DFT-LDA predicts that C8H2Cl4O4 (C2/m, monoclinic) (at 6 GPa) has a hole effective mass (harmonic mean over directions) of 2.761 mₑ.